formula	symmetry	functional	states at the Fermi level [per eV per atom]
monoclinic Mg₅Zr₇	Cm, monoclinic	r2SCAN	0.72
tetragonal Rh₄ZnIn₃	P4/mmm, tetragonal	r2SCAN	0.21
VFeRhZn	F-43m	r2SCAN	0.52
tetragonal Ba₂Au₄In₂Al	I4/mmm, tetragonal	r2SCAN	0.42
orthorhombic La₆Co₂Sb	Immm, orthorhombic	r2SCAN	0.83
orthorhombic Sr₂PdPtSn₄	Amm2, orthorhombic	r2SCAN	0.32
ScW3B4	Pmm2	r2SCAN	0.21
rhombohedral Ag₃Zr₃S₈	R3̄m, rhombohedral	r2SCAN	0.37
Pt9Cu2In	P4/mmm	r2SCAN	0.82
monoclinic Ag₅MnCl₁₂	C2/m, monoclinic	r2SCAN+rVV10	0.19
orthorhombic RbNiPu₂S₄	Cmcm, orthorhombic	r2SCAN	0.34
hexagonal Ga₃Bi	P6₃/mmc, hexagonal	r2SCAN	0.40
orthorhombic Ti₇Rh	Immm, orthorhombic	r2SCAN	1.07
monoclinic TiNb₅C₅	C2/m, monoclinic	r2SCAN	0.33
Ba2In3Al4Sn	P-4m2	r2SCAN	0.23
orthorhombic NbIr₅	Cmmm, orthorhombic	r2SCAN	0.57
Sc10Si3Sb3	P-62m	r2SCAN	0.67
double perovskite Ba₂DyReO₆	-	r2SCAN	0.41
rhombohedral LaNi₂Rh	R3̄m, rhombohedral	r2SCAN	0.70
orthorhombic MgNbB₄	Immm, orthorhombic	r2SCAN	0.19
hexagonal Y₃Hf₃CoTe₂	P6̄2m, hexagonal	r2SCAN	0.78
tetragonal Rh₂IrInB	P4/mmm, tetragonal	r2SCAN	0.60
cubic MnRhZn₂	Fm3̄m, cubic	r2SCAN	0.28
trigonal RbPtTeO₆	P312, trigonal	r2SCAN	0.11
orthorhombic Sc₂AgAl₃	Fmmm, orthorhombic	r2SCAN	0.60
BaAg3In4	P4/mmm	r2SCAN	0.44
orthorhombic Hg·NH₃	Aem2, orthorhombic	r2SCAN+rVV10	0.052
trigonal SrPd₂InGa₂	P3̄m1, trigonal	r2SCAN	0.28
orthorhombic Hf₄Ni₃Pt	Pmm2, orthorhombic	r2SCAN	0.55
tetragonal Zr₂AgAu	P4mm, tetragonal	r2SCAN	0.52
orthorhombic CoRhPt₂	Cmmm, orthorhombic	r2SCAN	0.91
trigonal YSc₃C₂Se₂	P3m1, trigonal	r2SCAN	0.035